DFT results

Zr79Si8B13 glass was studied in r²SCAN (remark: a learned potential made the glass), where its density ρ equals 6.193 g/cm^3, its mean coordination equals 11.833, its avg. bond length equals 3.063 Å and its E_form equals -0.168 eV atom⁻¹.
Ca2SnSiTe6 (Pbam) was studied in r²SCAN, where its density ρ equals 4.70 g/cm^3, its decomposition energy (negative if stable) equals 65 meV per atom and its cohesive energy Ec equals 3.37 eV atom⁻¹.
CrF2 (chromium(II) fluoride) (Pbcn) was studied in r2SCAN+U, where its density ρ equals 3.90 g/cm^3 and its decomposition energy (negative if stable) equals 19 meV per atom. Experimentally, CrF2 (monoclinic, P21/c) has a density of 3.79 g/cm³.
Cr3Te2S2 (C2/m) was studied in r²SCAN, where its density ρ equals 5.23 g/cm^3, its decomposition energy (negative if stable) equals 14 meV per atom, its cohesive energy Ec equals 3.71 eV atom⁻¹ and its electronic density of states at the Fermi level N(EF) equals 0.31 per eV per atom.
TlAgMg6 (P-6m2) was studied in r²SCAN, where its density ρ equals 4.54 g/cm^3, its decomposition energy (negative if stable) equals 21 meV per atom, its cohesive energy Ec equals 1.98 eV atom⁻¹ and its electronic density of states at the Fermi level N(EF) equals 0.30 per eV per atom.
Within r²SCAN, YKGe (Pnma) is found to have a density ρ of 3.67 g/cm^3, a decomposition energy (negative if stable) of 173 meV per atom and a cohesive energy Ec of 3.43 eV atom⁻¹.
Within r2SCAN+U, Al2FeCu2LiO6 (R-3m) is found to have a density ρ of 4.84 g/cm^3 and a decomposition energy (negative if stable) of 32 meV per atom.
Within r²SCAN, CuO (P3m1) is found to have a density ρ of 5.915 g/cm^3, a ⟨dNN⟩ of 1.924 Å, an a-axis lattice constant of 3.137 Å, a lattice constant c of 13.11 Å and an average nearest-neighbor distance at the 4-coordinate Cu site of 1.936 Å. In the lab, CuO (C2/c) shows a density of 6.45 g/cm³ (298 K).